First-principles data

The (11$\bar{2}$1) surface plane of β-V$_{2}$N (N-terminated, with 3 V beneath) was studied in r2SCAN, where its work function equals 4.22 eV.
Within r2SCAN, the (101) surface plane of tetragonal Ni$_{4}$Ir$_{3}$ (space group I4/mmm, #139) (Ni-terminated, with Ir, Ni, Ir, Ni and Ir beneath) is found to have a work function of 4.67 eV.
The (010) surface plane of orthorhombic ScC (space group Pnma, #62) was studied in r2SCAN, where its work function equals 3.71 eV.
Within r2SCAN, the (001) surface of La3Au4Ge4 (space group Immm) (ending in half a plane of La over 2 Au) is found to have a work function of 3.27 eV.